Simulation summary

[PBE+D3(BJ)] TaPtS2Se2 (P-3m1, No. 164): unit-cell volume = 117.9 Å³, number of atoms in the cell = 6